Compound; Functional; Remark; Result
In0.9375Ga0.0625As0.0625P0.9375/In0.625Al0.375As0.8125P0.1875, pseudomorphic on InP(001); HSE06 + spin-orbit coupling; -; "band offset CBM(In0.625Al0.375As0.8125P0.1875) − CBM(In0.9375Ga0.0625As0.0625P0.9375) 0.158 eV; band offset VBM(In0.9375Ga0.0625As0.0625P0.9375) − VBM(In0.625Al0.375As0.8125P0.1875) -0.133 eV; calculated bandgap of In0.9375Ga0.0625As0.0625P0.9375 1.301 eV; calculated bandgap of In0.625Al0.375As0.8125P0.1875 1.326 eV"
ZnSe/Al0.6875Ga0.3125P0.625Sb0.375, pseudomorphic on Ge(110); HSE06 + spin-orbit coupling; this method failed a lab check: barrier for electrons; band offset CBM(Al0.6875Ga0.3125P0.625Sb0.375) − CBM(ZnSe) 0.036 eV
Hg0.0625Cd0.9375S0.75Se0.25/Hg0.125Mg0.875S0.5625Se0.4375, pseudomorphic on InP(001); HSE06 + spin-orbit coupling; -; "band offset CBM(Hg0.125Mg0.875S0.5625Se0.4375) − CBM(Hg0.0625Cd0.9375S0.75Se0.25) 0.804 eV; band offset VBM(Hg0.0625Cd0.9375S0.75Se0.25) − VBM(Hg0.125Mg0.875S0.5625Se0.4375) 0.435 eV; calculated bandgap of Hg0.0625Cd0.9375S0.75Se0.25 1.718 eV; calculated bandgap of Hg0.125Mg0.875S0.5625Se0.4375 2.957 eV"
ZnCdSe (Zn fraction 0.375)/Hg0.3125Zn0.25Cd0.4375Se0.875Te0.125, pseudomorphic on InP(001); HSE06 + spin-orbit coupling; -; "band offset CBM(Hg0.3125Zn0.25Cd0.4375Se0.875Te0.125) − CBM(Zn0.375Cd0.625Se) -0.421 eV; band offset VBM(Zn0.375Cd0.625Se) − VBM(Hg0.3125Zn0.25Cd0.4375Se0.875Te0.125) -0.402 eV; calculated bandgap of Zn0.375Cd0.625Se 1.62 eV; calculated bandgap of Hg0.3125Zn0.25Cd0.4375Se0.875Te0.125 0.795 eV"
LaScO3/KNb0.5Sb0.5O3, pseudomorphic on BiAl0.25Sc0.75O3(001); a dielectric-dependent hybrid + spin-orbit coupling; this method failed a lab check: barrier for electrons; band offset CBM(KNb0.5Sb0.5O3) − CBM(LaScO3) -1.994 eV
PbTiO3/KTa0.75Nb0.25O3, pseudomorphic on SrTiO3(001); a dielectric-dependent hybrid + spin-orbit coupling; this method failed a lab check: barrier for electrons; band offset CBM(KTa0.75Nb0.25O3) − CBM(PbTiO3) -0.116 eV
CdZnO (Cd fraction 0.25)/MgZnO (Mg fraction 0.375), pseudomorphic on ZnO(0001); HSE06 + spin-orbit coupling; -; "band offset CBM(Mg0.375Zn0.625O) − CBM(Cd0.25Zn0.75O) 1.08 eV; calculated bandgap of Cd0.25Zn0.75O 1.86 eV; calculated bandgap of Mg0.375Zn0.625O 3.34 eV"
Zn0.75Mg0.25S0.4375Te0.5625/Cd0.6875Mg0.3125S0.75Te0.25, pseudomorphic on InP(001); HSE06 + spin-orbit coupling; -; "band offset CBM(Cd0.6875Mg0.3125S0.75Te0.25) − CBM(Zn0.75Mg0.25S0.4375Te0.5625) -0.676 eV; band offset VBM(Zn0.75Mg0.25S0.4375Te0.5625) − VBM(Cd0.6875Mg0.3125S0.75Te0.25) 0.336 eV; calculated bandgap of Zn0.75Mg0.25S0.4375Te0.5625 2.175 eV; calculated bandgap of Cd0.6875Mg0.3125S0.75Te0.25 1.835 eV"
InAlAs (In fraction 0.3125)/GaAsSb (Sb fraction 0.3125), pseudomorphic on InP(001); HSE06 + spin-orbit coupling; -; "band offset CBM(GaAs0.6875Sb0.3125) − CBM(In0.3125Al0.6875As) -0.446 eV; band offset VBM(In0.3125Al0.6875As) − VBM(GaAs0.6875Sb0.3125) -0.635 eV; calculated bandgap of In0.3125Al0.6875As 1.709 eV; calculated bandgap of GaAs0.6875Sb0.3125 0.628 eV"
GaPSb (Sb fraction 0.4375)/InAs, pseudomorphic on InP(001); HSE06 + spin-orbit coupling; -; "band offset CBM(InAs) − CBM(GaP0.5625Sb0.4375) -0.844 eV; band offset VBM(GaP0.5625Sb0.4375) − VBM(InAs) 0.122 eV; calculated bandgap of GaP0.5625Sb0.4375 1.040 eV; calculated bandgap of InAs 0.319 eV"
Ba0.5Pb0.5TiO3/Y0.5Bi0.5Al0.25Sc0.75O3, pseudomorphic on LSAT(001); a dielectric-dependent hybrid + spin-orbit coupling; this method failed a lab check: barrier for electrons; band offset CBM(Y0.5Bi0.5Al0.25Sc0.75O3) − CBM(Ba0.5Pb0.5TiO3) 1.686 eV
Al0.875Ga0.125As0.0625Sb0.9375/HgZnTe (Hg fraction 0.0625), pseudomorphic on GaSb(110); HSE06 + spin-orbit coupling; this method failed a lab check: barrier for electrons; band offset CBM(Hg0.0625Zn0.9375Te) − CBM(Al0.875Ga0.125As0.0625Sb0.9375) -0.041 eV